DFT results

## Ni-Cu-Au-Sn compound NiCu₂AuSn₂ (I4mm)
PET-OMat-S (machine-learned potential) results
unit cell volume: 202.7 Å³
number of atoms in the cell: 12
volume per atom: 16.89 Å³

## Sr2RuN2 (I4/mmm)
r²SCAN+rVV10 results
volume of the conventional unit cell (10 atoms): 189.5 Å³

## CMgO₆Re (P1̄)
r2SCAN meta-GGA results
unit cell volume (Z = 2): 282.2 Å³

## lead mercury tin sulfide (Pb₃HgSnS₅) (R3m)
r²SCAN-L results
volume of the unit cell (hexagonal axes): 755.8 Å³
number of atoms in the cell: 30

## sodium lithium iodide (Na₄LiI₅) (Immm)
DFT (PBEsol) results
volume of the unit cell (20 atoms): 628.3 Å³
volume per atom: 31.42 Å³

## O₈ScSi₂Ta (I4̄m2)
DFT (PBE) results
unit-cell volume: 256.6 Å³
number of atoms in the cell: 24

## strontium tin oxide (Sr₃SnO₅) (Imma)
r2SCAN meta-GGA results
volume of the conventional unit cell: 568.4 Å³
number of formula units Z: 4

## Rh-V-In compound Rh₂VIn (Fm3̄m)
r2SCAN meta-GGA results
unit cell volume (16 atoms): 244.8 Å³
volume per atom: 15.30 Å³

## BHf₄N₃ (R3̄m)
r2SCAN meta-GGA results
unit-cell volume (hexagonal axes): 292.1 Å³
number of atoms in the cell: 24

## Sm2C2Te (C2/c)
HSE06 hybrid DFT results
cell volume V (Z = 4): 426.6 Å³

## lead bismuth mercury telluride (PbBi₂HgTe₄) (P3m1)
r²SCAN+rVV10 results
volume of the conventional unit cell (8 atoms): 276.1 Å³

## silver arsenide (Ag₃As₁₁) (Cm)
r2SCAN meta-GGA results
unit cell volume: 699.4 Å³
number of formula units Z: 2

## strontium cobalt molybdenum nitride (SrCoMoN₃) (P1̄)
r2SCAN meta-GGA results
unit cell volume: 172.3 Å³
number of formula units Z: 2
volume per atom: 14.36 Å³

## ScAsO4 (Pbcn)
HISS results
unit cell volume (Z = 4): 253.2 Å³
volume per atom: 10.55 Å³

## scandium indium aluminum nitride (Sc₂InAlN₄) (R3m)
r2SCAN meta-GGA results
unit cell volume (hexagonal axes): 262.0 Å³
number of atoms in the cell: 24

## cobalt nickel germanide (CoNi₂Ge₂) (P2₁/m)
r2SCAN meta-GGA results
conventional cell volume: 1024 Å³
number of atoms in the cell: 80

## S₄Te₄VW₃ (Pm)
PBE+D3(BJ) results
cell volume V: 253.9 Å³
number of atoms in the cell: 12
volume per atom: 21.16 Å³

## potassium lead zirconium telluride (K₂PbZrTe₄) (P2/m)
SevenNet-0 (machine-learned potential) results
conventional cell volume: 289.8 Å³
number of atoms in the cell: 8

## Al5In3P2Bi2Sb4 (Cm)
PET-OMat-S (machine-learned potential) results
unit cell volume: 976.3 Å³
number of formula units Z: 2

## hydrophilite (calcium chloride)
DFT (PBE) results
unit cell volume (Z = 2): 173.8 Å³
volume per atom: 28.97 Å³

## Hf-Zr-Bi compound HfZrBi (P4/nmm)
r²SCAN+rVV10 results
cell volume V: 145.3 Å³
number of formula units Z: 2
volume per atom: 24.21 Å³

## sodium calcium antimonide (NaCaSb) (F4̄3m)
r2SCAN meta-GGA results
volume of the conventional unit cell: 399.7 Å³
number of atoms in the cell: 12

## hexavanadium tridecaoxide (V₆O₁₃) (C2/m)
PBE0 results
unit cell volume (38 atoms): 432.1 Å³

## strontium gallate (SrGa₂O₄) (Fd3̄m)
r2SCAN meta-GGA results
cell volume V (56 atoms): 702.9 Å³
volume per atom: 12.55 Å³

## cubic K₃Sb (Fm3̄m)
SevenNet-l3i5 (machine-learned potential) results
volume of the unit cell: 632.0 Å³
number of formula units Z: 4
volume per atom: 39.50 Å³

## Ti-Co-Au compound Ti₄CoAu (P4/mmm)
r2SCAN meta-GGA results
conventional cell volume: 94.13 Å³
number of formula units Z: 1
volume per atom: 15.69 Å³

## PdSSe (P2₁/c)
PET-OMAD-S (machine-learned potential) results
volume of the unit cell: 242.1 Å³
number of formula units Z: 4

## MgWO4 (I41/a)
r2SCAN meta-GGA results
unit-cell volume (24 atoms): 262.1 Å³

## HfPdCuIn (F-43m)
r²SCAN+rVV10 results
unit cell volume (Z = 4): 266.4 Å³

## Hf-In-Ga compound HfInGa₂ (I4/mmm)
r2SCAN meta-GGA results
unit cell volume (16 atoms): 295.0 Å³
volume per atom: 18.44 Å³

## NdSeTe₂ (Cmcm)
optB86b-vdW results
volume of the unit cell (Z = 4): 462.7 Å³
volume per atom: 28.92 Å³

## Be₂O₇SiY₂ (P4̄2₁m)
r²SCAN+D3(BJ) results
unit cell volume: 249.9 Å³
number of atoms in the cell: 24